Computed values

[r2SCAN] Ca5V3O13 (space group P63/m): calculated density = 3.21 g/cm³
[r2SCAN] SrLa2 (space group I4/mmm), (110) surface, 13.2 Å film: work function φ = 2.64 eV
[r2SCAN] Ba2InTeO6 (space group Fm-3m): number of 5p electrons per barium atom in filled states = 5.9, barycentre of the filled part of the Ba 5p band referenced to the Fermi energy = -13.45 eV, number of 5s electrons per indium atom in filled states = 0.6, barycentre of the filled part of the In 5s band referenced to the Fermi energy = -6.74 eV, number of 5p electrons per indium atom in filled states = 0.7, barycentre of the filled part of the In 5p band referenced to the Fermi energy = -6.04 eV
[r2SCAN] YFe2Si2B (space group P4/mmm): average interband contribution to Im(ε) in the 800–2500 nm range = 26
[r2SCAN] Y3Cu8In (space group R3m): orbital-resolved DOS at E_F for Y 4d (eV⁻¹ per Y atom) = 0.90, orbital-resolved DOS at E_F for Cu 3d (eV⁻¹ per Cu atom) = 0.13, orbital-resolved DOS at E_F for In 5s (eV⁻¹ per In atom) = 0.030, orbital-resolved DOS at E_F for In 5p (eV⁻¹ per In atom) = 0.35
[r2SCAN] RhIrGaAl (space group P4mm): average interband contribution to Im(ε) in the 800–2500 nm range = 23
[r2SCAN with HSE06 band edges] LaPdSbO6 (space group P312), vacancy on the La sublattice: no. of unpaired e⁻ (charge +1) = 4, no. of unpaired e⁻ (charge 0) = 3, no. of unpaired e⁻ (charge -1) = 2, no. of unpaired e⁻ (charge -2) = 1, no. of unpaired e⁻ (charge -3) = 0.00
[r2SCAN] K4PbO4 (space group P-1): specific heat at constant volume at 298 K = 0.470 J g⁻¹ K⁻¹
[optPBE-vdW] Cs2SrPb2Se4 (space group C2/m): calculated band gap = 1.18 eV
[r2SCAN] Mg2Ir2Be (space group P4/mbm): E_form = -0.41 eV per atom
[r2SCAN+rVV10] K2ZrSe3 (space group Cmcm): m_h* along c = 0.34 mₑ, b-axis hole effective mass = 0.74 mₑ, a-axis hole mass m_h,a = 12 mₑ
[r2SCAN] CrMnP2 (space group Pmn21): shear elastic modulus = 79.8 GPa, Young's modulus E = 175 GPa, Poisson's ratio = 0.10, calculated density = 5.03 g/cm³, bulk modulus (K) = 70.8 GPa, universal anisotropy factor A_U = 0.35
[HSE06] Pb2NiPaS5 (space group Cmc21): calculated smallest direct gap = 1.66 eV, calculated band gap in the presence of spin-orbit coupling = 1.62 eV
[r2SCAN] K5Y2Si4O13F (space group P21/m): calculated smallest direct gap = 5.19 eV
[HSE06 with spin–orbit coupling] InGa2As3 (space group Cc), p-type conduction: highest power factor normalised by the relaxation time at room temperature = 7.5 ×10¹⁰ W/(m K² s), highest power factor normalised by the relaxation time at 600 K = 27 ×10¹⁰ W/(m K² s), highest power factor normalised by the relaxation time at 900 K = 52 ×10¹⁰ W/(m K² s)
[r2SCAN] CuAu6 (space group R-3m): E_form = 0.02 eV per atom
[r2SCAN+rVV10 with HSE06 band edges] MgHg2CdTe4 (space group I-42m), Pm on Hg's site, in the growth that favours it most: ΔE_f(q = +1) with the Fermi energy at the VBM = 0.55 eV, ΔE_f(q = 0) with the Fermi energy at the VBM = 1.65 eV, ΔE_f(q = -1) with the Fermi energy at the VBM = 3.56 eV
[r2SCAN+rVV10] ammonium dithiocarbamate (space group Pca21): number of 2p electrons per carbon atom in filled states = 2.0, C 2p-band center vs. VBM (occupied states) = -5.26 eV, number of 1s electrons per hydrogen atom in filled states = 0.5, H 1s-band center vs. VBM (occupied states) = -8.40 eV, number of 2p electrons per nitrogen atom in filled states = 4.0, N 2p-band center vs. VBM (occupied states) = -7.56 eV
[LDA] CoIn6 (space group P4/mmm), Mg incorporated on the In sublattice (site 2 of 3), site fraction 1/24: N(E) within ~0.4 eV of E_F = 0.610 states/eV per atom
[r2SCAN+rVV10] NbI2Br2(103) surface (space group Immm): surface energy = 0.27 J/m^2
[r2SCAN] TiMnPt2 (space group Pmmm): net magnetization = 0.00 μB per atom
[r2SCAN+U] Sr2NiF6 (space group P42/mnm): opposite-spin valence band edge below the VBM = 0.26 eV, energy separation between the spin-up and spin-down conduction band minima = 0.16 eV
[HSE06 with spin–orbit coupling] barium gallate (space group Cmc21), p-type conduction (remark: The holes are so heavy that they may hop rather than move in bands, which the calculation assumes): absolute Seebeck coefficient S(T = 300 K) at doping level N = 1e+18 cm⁻³ = 788 uV/K, absolute Seebeck coefficient S(T = 300 K) at doping level N = 1e+19 cm⁻³ = 590 uV/K, absolute Seebeck coefficient S(T = 300 K) at doping level N = 1e+20 cm⁻³ = 392 uV/K, absolute Seebeck coefficient S(T = 300 K) at doping level N = 1e+21 cm⁻³ = 196 uV/K
[r2SCAN+U] Sr2LaUO6 (space group P21/c): E_hull = 0.0 meV/atom, calculated density = 6.58 g/cm³